Computed values

Q: What does r2SCAN+rVV10 give for the 155Gd Mössbauer effect in FrGdCdTe3 (Cmcm, #63)?
A: The Gd IS (vs. SmPd3 source) is 0.55 mm/s, the gadolinium nuclear quadrupole coupling e²Qq is 2.93 mm/s, the Vzz(Gd) is 6.65 ×10²¹ V/m² and the Gd-site field-gradient asymmetry parameter is 0.04.

Q: What does r2SCAN give for the 155Gd Mössbauer effect in Na5Gd4Si4O16F (I-4, #82)?
A: The Gd IS (vs. SmPd3 source) is 0.56 mm/s, the gadolinium nuclear quadrupole coupling e²Qq is -5.57 mm/s, the Vzz(Gd) is -12.7 ×10²¹ V/m² and the Gd-site field-gradient asymmetry parameter is 0.47.

Task: estimate the r2SCAN result for the 155Gd Mössbauer effect in GdCoAl5 (P4/mmm, #123).
Answer: Gd IS (vs. SmPd3 source) 0.44 mm/s, gadolinium nuclear quadrupole coupling e²Qq -0.15 mm/s, Vzz(Gd) -0.34 ×10²¹ V/m² and Gd-site field-gradient asymmetry parameter 0.93